Calculated properties

We ran r2SCAN on Yb3Co (Pnma) and found that its energy above hull (E_hull) is 84 meV/atom, its cohesive energy (E_coh) is 2.65 eV per atom, its N(EF) is 1.52 per eV per atom, its band-structure Sommerfeld coefficient γ_band is 14.36 mJ/(mol K²), its density ρ is 9.25 g cm⁻³ and its heat of formation with spin-orbit effects included is 0.012 eV per atom.
We ran r2SCAN on Ba3Al4O9 (P-1) and found that its molar heat capacity at constant volume at 50 K is 62 J/(mol K), its molar heat capacity at constant volume at 100 K is 133 J/(mol K), its molar heat capacity at constant volume at 200 K is 230 J/(mol K), its molar heat capacity at constant volume at 298 K is 291 J/(mol K), its molar heat capacity at constant volume at 600 K is 363 J/(mol K) and its molar heat capacity at constant volume at 1000 K is 386 J/(mol K).
When MgZr4O9 (C2/m) is calculated with r2SCAN, the phonon contribution to the entropy (T = 50 K) is 8 J/(mol K), the phonon contribution to the entropy (T = 100 K) is 45 J/(mol K), the phonon contribution to the entropy (T = 200 K) is 144 J/(mol K), the phonon contribution to the entropy (T = 298 K) is 237 J/(mol K), the phonon contribution to the entropy (T = 600 K) is 444 J/(mol K) and the phonon contribution to the entropy (T = 1000 K) is 613 J/(mol K).
We ran r²SCAN+rVV10 on BaBi2F12 (P-1) and found that its phonon contribution to the entropy (T = 50 K) is 54 J/(mol K), its phonon contribution to the entropy (T = 100 K) is 148 J/(mol K), its phonon contribution to the entropy (T = 200 K) is 308 J/(mol K), its phonon contribution to the entropy (T = 298 K) is 428 J/(mol K), its phonon contribution to the entropy (T = 600 K) is 666 J/(mol K) and its phonon contribution to the entropy (T = 1000 K) is 850 J/(mol K).